DFT results

## Zr5CuSn3 in P63/mcm
r2SCAN meta-GGA results
energy above hull (E_hull): 0.0 meV/atom
cohesion energy: 5.28 eV/atom
DOS at the Fermi level: 0.75 per eV per atom
γ_band: 15.84 mJ/(mol K²)
theoretical density: 7.65 g cm⁻³
heat of formation with spin-orbit effects included: -0.596 eV/atom

## ZnAu3Sb2 in I4/mmm
r2SCAN meta-GGA results
energy above hull (E_hull): 111 meV/atom
cohesion energy: 2.81 eV/atom
DOS at the Fermi level: 0.41 per eV per atom
γ_band: 5.82 mJ/(mol K²)
theoretical density: 11.38 g cm⁻³
heat of formation with spin-orbit effects included: -0.006 eV/atom

## Y3Rh8Bi in R3m
r2SCAN meta-GGA results
energy above hull (E_hull): 29 meV/atom
cohesion energy: 5.44 eV/atom
DOS at the Fermi level: 0.49 per eV per atom
γ_band: 13.8 mJ/(mol K²)
theoretical density: 10.22 g cm⁻³
heat of formation with spin-orbit effects included: -0.571 eV/atom

## NiIrGaAl in P4mm
r2SCAN meta-GGA results
energy above hull (E_hull): 101 meV/atom
cohesion energy: 5.17 eV/atom
DOS at the Fermi level: 0.35 per eV per atom
γ_band: 3.36 mJ/(mol K²)
theoretical density: 11.31 g cm⁻³
heat of formation with spin-orbit effects included: -0.603 eV/atom

## SnNi5As in P4/mmm
r2SCAN meta-GGA results
energy above hull (E_hull): 0.0 meV/atom
cohesion energy: 4.39 eV/atom
DOS at the Fermi level: 0.70 per eV per atom
γ_band: 11.62 mJ/(mol K²)
theoretical density: 9.03 g cm⁻³
heat of formation with spin-orbit effects included: -0.193 eV/atom

## ZnIr2Cr in P4/mmm
r2SCAN meta-GGA results
energy above hull (E_hull): 20 meV/atom
cohesion energy: 5.06 eV/atom
DOS at the Fermi level: 0.58 per eV per atom
γ_band: 5.44 mJ/(mol K²)
theoretical density: 15.33 g cm⁻³
heat of formation with spin-orbit effects included: -0.246 eV/atom

## WTaSc2C4 in P2/m
r2SCAN meta-GGA results
energy above hull (E_hull): 0.0 meV/atom
cohesion energy: 7.46 eV/atom
DOS at the Fermi level: 0.24 per eV per atom
γ_band: 4.48 mJ/(mol K²)
theoretical density: 9.17 g cm⁻³
heat of formation with spin-orbit effects included: -0.647 eV/atom

## In3LaCa5 in P63/mcm
r2SCAN meta-GGA results
energy above hull (E_hull): 60 meV/atom
cohesion energy: 2.83 eV/atom
DOS at the Fermi level: 1.01 per eV per atom
γ_band: 21.51 mJ/(mol K²)
theoretical density: 3.94 g cm⁻³

## Sc5YS6 in C2/m
r2SCAN meta-GGA results
energy above hull (E_hull): 25 meV/atom
cohesion energy: 5.62 eV/atom
DOS at the Fermi level: 0.49 per eV per atom
γ_band: 13.9 mJ/(mol K²)
theoretical density: 3.83 g cm⁻³

## Ni9HfGe2 in P4/mmm
r2SCAN meta-GGA results
energy above hull (E_hull): 15 meV/atom
cohesion energy: 4.98 eV/atom
DOS at the Fermi level: 0.41 per eV per atom
γ_band: 11.6 mJ/(mol K²)
theoretical density: 10.21 g cm⁻³
heat of formation with spin-orbit effects included: -0.316 eV/atom

## AuSn4SeS2 in P2/m
r2SCAN meta-GGA results
energy above hull (E_hull): 113 meV/atom
cohesion energy: 3.39 eV/atom
DOS at the Fermi level: 0.29 per eV per atom
γ_band: 5.44 mJ/(mol K²)
theoretical density: 6.97 g cm⁻³
heat of formation with spin-orbit effects included: -0.272 eV/atom

## Pd2ThY in Amm2
r2SCAN meta-GGA results
energy above hull (E_hull): 0.0 meV/atom
cohesion energy: 5.43 eV/atom
DOS at the Fermi level: 0.88 per eV per atom
γ_band: 8.32 mJ/(mol K²)
theoretical density: 9.46 g cm⁻³
heat of formation with spin-orbit effects included: -0.871 eV/atom

## Pd3Te2 in Ibam
r2SCAN meta-GGA results
energy above hull (E_hull): 60 meV/atom
cohesion energy: 3.71 eV/atom
DOS at the Fermi level: 0.59 per eV per atom
γ_band: 6.95 mJ/(mol K²)
theoretical density: 9.53 g cm⁻³
heat of formation with spin-orbit effects included: -0.325 eV/atom
experiment: Pd3Te2 (Rh3Te2 type, Cmcm): density = 9.87 g/cm³ (X-ray density, X-ray diffraction)

## IrMn5 in C2/m
r2SCAN meta-GGA results
energy above hull (E_hull): 15 meV/atom
cohesion energy: 4.10 eV/atom
DOS at the Fermi level: 0.60 per eV per atom
γ_band: 8.52 mJ/(mol K²)
theoretical density: 9.11 g cm⁻³
heat of formation with spin-orbit effects included: -0.224 eV/atom

## Cu2Se3S in Pm
r2SCAN meta-GGA results
energy above hull (E_hull): 34 meV/atom
cohesion energy: 3.19 eV/atom
DOS at the Fermi level: 0.46 per eV per atom
γ_band: 6.48 mJ/(mol K²)
theoretical density: 5.84 g cm⁻³

## Au3Sr2 in Cmcm
r2SCAN meta-GGA results
energy above hull (E_hull): 10 meV/atom
cohesion energy: 3.57 eV/atom
DOS at the Fermi level: 0.37 per eV per atom
γ_band: 4.40 mJ/(mol K²)
theoretical density: 9.30 g cm⁻³
heat of formation with spin-orbit effects included: -0.787 eV/atom